DFT results

Q: What does r2SCAN with HSE06 band edges give for Ti in contact with SiGe (110)?
A: The electron injection barrier is 0.60 eV and the hole injection barrier is 0.43 eV.

Task: estimate the r2SCAN+rVV10 with HSE06 band edges result for delafossite PtCoO2 (0001) on hexagonal BaAgSb (0001) (remark: this method failed a lab check: a barrier's change between two metals on one substrate).
Answer: electron injection barrier 0.89 eV and hole injection barrier -0.53 eV

Q: What does r2SCAN+rVV10 with HSE06 band edges give for bcc Mo (100) on rhombohedral GeTe (11-20) (remark: this method failed a lab check: a barrier's change between two metals on one substrate)?
A: The electron injection barrier is 0.70 eV.

Task: estimate the r2SCAN with HSE06 band edges result for PdSn4 in contact with 3C-SiC (110) (remark: this method failed its lab check).
Answer: electron injection barrier 0.63 eV and hole injection barrier 1.59 eV

Q: What does r2SCAN+rVV10 with HSE06 band edges give for Pt(111) on ZrO2(001) (tetragonal zirconia structure)?
A: The electron injection barrier is 2.01 eV.

Q: What does r2SCAN+rVV10 with HSE06 band edges give for orthorhombic Nb3B4 (101) on rhombohedral MgTiO3 (10-14) (remark: this method failed a lab check: a barrier's change between two metals on one substrate)?
A: The electron injection barrier is 0.67 eV and the hole injection barrier is 4.60 eV.

Task: estimate the r2SCAN+rVV10 with HSE06 band edges result for WC-type ZrTe (10-11) on cubic CaO (100), coincidence cell 2 (remark: this method failed a lab check: a barrier's change between two metals on one substrate).
Answer: electron injection barrier 0.790 eV and hole injection barrier 4.52 eV

Task: estimate the r2SCAN+rVV10 with HSE06 band edges result for tetragonal ZrAl3 (001) on cubic RuSi (110) (remark: this method failed a lab check: a barrier's change between two metals on one substrate).
Answer: electron injection barrier 0.404 eV and hole injection barrier 0.292 eV

Q: What does r2SCAN with HSE06 band edges give for WGe2 in contact with InGaP2 (001) (remark: this method failed a lab check: a barrier's change between two contacts on one III–V crystal; this method failed a lab check: a barrier's change between two nitrides or other such compounds on Si or Ge)?
A: The electron injection barrier is 0.85 eV and the hole injection barrier is 0.88 eV.

Q: What does r2SCAN+rVV10 with HSE06 band edges give for tetragonal TaP (001) on rhombohedral ScAlCO (01-12) (remark: this method failed a lab check: a barrier's change between two metals on one substrate)?
A: The electron injection barrier is 0.631 eV and the hole injection barrier is 0.538 eV.

Q: What does r2SCAN with hybrid band edges give for 4H-SiC with an amorphous Ti0.7Ta0.3O1.56N0.39 overlayer (remark: a learned potential made the glass; this method failed a lab check: barrier for electrons)?
A: The CBO (barrier for electrons) is -0.499 eV.

Q: What does r2SCAN+rVV10 with HSE06 band edges give for cubic YMg (111) on orthorhombic Si2CN4 (100) (remark: this method failed a lab check: a barrier's change between two metals on one substrate)?
A: The electron injection barrier is 2.27 eV and the hole injection barrier is 3.50 eV.

Task: estimate the r2SCAN+rVV10 with HSE06 band edges result for SrO-ended SrTiO3 (001) (cubic perovskite structure) with a Na (110) overlayer.
Answer: electron injection barrier 0.28 eV

Task: estimate the r2SCAN+rVV10 with HSE06 band edges result for cubic Pd3Sn (100) on orthorhombic PdP2O6 (210) (remark: this method failed a lab check: a barrier's change between two metals on one substrate).
Answer: electron injection barrier 2.20 eV and hole injection barrier 1.76 eV

Q: What does r2SCAN with HSE06 band edges give for Rh on CdSe(000-1) (remark: this method failed a lab check: a barrier's change between two contacts on one III–V crystal; this method failed a lab check: a barrier's change between two nitrides or other such compounds on Si or Ge)?
A: The electron injection barrier is 0.24 eV and the hole injection barrier is 1.17 eV.

Q: What does r2SCAN+rVV10 with HSE06 band edges give for face-centered cubic Ag (111) on β-Ba2TiO4 (10-1) (remark: this method failed a lab check: a barrier's change between two metals on one substrate)?
A: The electron injection barrier is 2.46 eV and the hole injection barrier is 3.30 eV.